DFT results

With r2SCAN+rVV10, we obtain for the (101) surface of HgBeTe2 [I-42d] (ending in half a plane of Hg over Te, from the bulk band edges) a conduction band minimum below the vacuum level of 3.83 eV.